At the HSE06 level, CaZn7O8 in P3m1 shows a unit cell volume of 200.3 Å³ and a number of formula units Z of 1. At the r²SCAN level, Li2SrCaF6 in P21/m shows a cell volume of 228.6 Å³, a number of formula units Z of 2 and a volume per atom of 11.43 Å³. According to SevenNet-0 (machine-learned potential), AlPO2S2 in P1 has a unit-cell volume of 119.0 Å³, a number of atoms in the cell of 6 and a volume per atom of 19.83 Å³. At the AM05+U level, MgMnTe2 in P-4m2 shows a unit cell volume of 133.2 Å³ and a number of formula units Z of 1. According to r²SCAN, HfNb2Be9 in R-3m has a unit-cell volume (hexagonal axes, Z = 3) of 390.6 Å³ and a volume per atom of 10.85 Å³. According to r²SCAN, ZnIn2SiN4 in Pna21 has a unit cell volume (Z = 4) of 406.4 Å³ and a volume per atom of 12.70 Å³. According to r²SCAN, AgPbSeF in P4/nmm has a unit cell volume of 162.3 Å³ and a number of atoms in the cell of 8. At the r²SCAN level, NaPb in R-3m shows a volume of the conventional unit cell (hexagonal axes) of 173.3 Å³, a number of atoms in the cell of 6 and a volume per atom of 28.88 Å³. At the PET-OMat-S (machine-learned potential) level, AlB2-type HfB2 in P6/mmm shows a cell volume (Z = 1) of 29.86 Å³. At the r²SCAN+U level, Ni7CrTa16O48 in C2/m shows a volume of the conventional unit cell (144 atoms) of 1633 Å³ and a volume per atom of 11.34 Å³. According to r²SCAN, Si3GeC4 in P-43m has a unit-cell volume of 85.65 Å³ and a number of formula units Z of 1. According to AM05, ZnMgO2 in P4/nmm (remark: doubtful: it relaxed to a cell whose proportions differ from the given one's by over 8%) has a conventional cell volume of 103.7 Å³ and a number of atoms in the cell of 8. At the MACE-MPA-0 (machine-learned potential) level, V2GaC in R3m shows a cell volume (hexagonal axes, Z = 3) of 144.0 Å³. At the MACE-MPA-0 (machine-learned potential) level, CuAuV2O6 in R3 shows a unit-cell volume (hexagonal axes, Z = 3) of 370.2 Å³. According to MACE-MPA-0 (machine-learned potential), TiZr2WSi4 in Pmm2 has a unit cell volume of 131.9 Å³ and a number of formula units Z of 1. At the PET-OMat-S (machine-learned potential) level, Y3AgPd2Si2Ge in Amm2 shows a cell volume of 351.6 Å³ and a number of atoms in the cell of 18. At the r²SCAN level, Zr4Cd2O in C2/m shows a cell volume of 271.9 Å³, a number of atoms in the cell of 14 and a volume per atom of 19.42 Å³. According to r²SCAN+rVV10, C12H12CuN2O8 in P-1 has a conventional cell volume (Z = 1) of 318.1 Å³. According to MACE-MPA-0 (machine-learned potential), MgCd3S2Te2 in P3m1 has a cell volume V of 247.3 Å³, a number of formula units Z of 1 and a volume per atom of 30.92 Å³. At the r²SCAN+rVV10 level, strontium zirconium selenide in Pnma shows a unit cell volume (20 atoms) of 515.0 Å³ and a volume per atom of 25.75 Å³. According to r²SCAN+rVV10, CuHfSnO5 in Cc has a unit-cell volume of 381.1 Å³ and a number of atoms in the cell of 32. At the MACE-MPA-0 (machine-learned potential) level, TiNbWRu in Pmmm shows a volume of the unit cell (4 atoms) of 63.64 Å³. According to GFN1-xTB (tight binding), Si2GeSn in P2/m has a conventional cell volume of 197.0 Å³ and a number of formula units Z of 2. According to PBEsol, anatase (titanium dioxide) has a cell volume V (12 atoms) of 136.6 Å³. At the r²SCAN+rVV10 level, SbTeCl in Pmn21 shows a unit cell volume (Z = 2) of 192.4 Å³ and a volume per atom of 32.06 Å³. According to CHGNet 0.3.0 (machine-learned potential), orthorhombic SrSnO3 in Pnma has a unit cell volume (Z = 4) of 275.3 Å³ and a volume per atom of 13.77 Å³. At the vdW-DF3-opt2 level, CsTa3O6(SeO3)2 in P-3m1 shows a conventional cell volume (18 atoms) of 280.6 Å³ and a volume per atom of 15.59 Å³. At the PBE level, Li4NbO4 in I4/m shows a conventional cell volume (Z = 2) of 195.5 Å³. At the r²SCAN level, Y3HfRu4 in P4/mmm shows a cell volume V (Z = 1) of 150.2 Å³. At the r²SCAN level, Y2Au2In in Cmmm shows a unit cell volume (Z = 2) of 235.8 Å³ and a volume per atom of 23.58 Å³. At the r²SCANh level, NaCu7In8S16 in I-4 shows a unit cell volume (Z = 2) of 1391 Å³ and a volume per atom of 21.73 Å³. At the r²SCAN level, Na2GeTeO6 in R3 shows a unit cell volume (hexagonal axes) of 359.1 Å³, a number of atoms in the cell of 30 and a volume per atom of 11.97 Å³.